Computed values

Compound & Symmetry & Method & Center-to-center distance between adjacent layers in the bulk [Å] & Minimum interatomic separation between neighbouring layers [Å] \\
\hline
gallium bismuthide & P21/m & r2SCAN+rVV10 & 9.74 & 3.65 \\